Task: estimate the r2SCAN meta-GGA result for Ti₃Au₂C₂ (space group R3̄m).
Answer: unit cell volume (hexagonal axes) 564.1 Å³, number of formula units Z 6 and volume per atom 13.43 Å³

Task: estimate the DFT (PBE) result for WAs₂ (space group C2/m).
Answer: unit cell volume 208.4 Å³ and number of atoms in the cell 12

Task: estimate the r2SCAN meta-GGA result for MoAl4 (space group Cm).
Answer: unit cell volume 474.9 Å³ and number of formula units Z 6

Task: estimate the PET-OMAD-S (machine-learned potential) result for Sc₄Ga₃BN₈ (space group Pm).
Answer: unit cell volume (16 atoms) 191.2 Å³ and volume per atom 11.95 Å³

Task: estimate the DFT (PBEsol) result for Rb₃YCl₆ (space group R3̄).
Answer: unit cell volume (hexagonal axes, 30 atoms) 1039 Å³ and volume per atom 34.64 Å³

Q: What does rev-vdW-DF2 give for Hg₅S₄O₁₄ (space group C2)?
A: The unit cell volume (Z = 2) is 731.4 Å³ and the volume per atom is 15.90 Å³.

Task: estimate the HSE06 hybrid DFT result for CaY₂O₄ (space group Fd3̄m).
Answer: unit cell volume 881.6 Å³, number of formula units Z 8 and volume per atom 15.74 Å³

Q: What does r2SCAN meta-GGA give for Co₇Al₃ (space group C2/m)?
A: The unit cell volume (Z = 2) is 228.4 Å³.

Task: estimate the r2SCAN meta-GGA result for VAl (space group Cmmm).
Answer: unit cell volume (4 atoms) 58.12 Å³

Q: What does r²SCAN+rVV10 give for BeInI₃ (space group Pmma)?
A: The unit cell volume is 344.1 Å³ and the number of atoms in the cell is 10.

Task: estimate the SG4 result for TaNbWCu₃ (space group Pm).
Answer: unit cell volume 85.33 Å³ and number of atoms in the cell 6

Q: What does HSE06 hybrid DFT give for wurtzite BP (space group P6₃mc)?
A: The unit cell volume is 46.14 Å³ and the number of formula units Z is 2.

Q: What does MACE-MPA-0 (machine-learned potential) give for Cs₂LaInI₆ (space group P4/mmm)?
A: The unit cell volume is 563.1 Å³, the number of formula units Z is 1 and the volume per atom is 56.31 Å³.

Q: What does r²SCAN+rVV10 give for MgZn₂F₆ (space group P3̄1m)?
A: The unit cell volume is 98.55 Å³, the number of atoms in the cell is 9 and the volume per atom is 10.95 Å³.

Task: estimate the DFT (PBEsol) result for ZrRhAuZn (space group I4̄m2).
Answer: unit cell volume 127.7 Å³ and number of atoms in the cell 8

Task: estimate the DFT-LDA result for TaMo₃C₄ (space group Pm3̄m).
Answer: unit cell volume 82.01 Å³ and number of atoms in the cell 8